We ran r²SCAN+rVV10 on CrTi3Se6S2 [C2/m] (element: Mg) and found that its interstitial magnesium storage capacity is 71 mAh/g.